DFT results

Formula; Space group; Case; Functional; Result
potassium yttrium diphosphate; Cmcm; -; r²SCAN; "formation energy relative to the convex hull 14 meV atom⁻¹; energy of cohesion 5.78 eV/atom; mass density 3.10 g/cm^3"
silver gallium aluminum telluride (Ag2GaAlTe4); I-4; (101) facet, outermost layer Te, subsurface Al, from the bulk band edges; HSE06; surface EA 3.93 eV